Simulation summary

When VWB<sub>2</sub> (vanadium tungsten boride) (Amm2) is calculated with TM, the mean atomic volume is 9.7 Å3/atom.
We ran r²SCAN+U on La7Ti4OsO21 (P-3c1) and found that its mean atomic volume is 12.5 Å3/atom.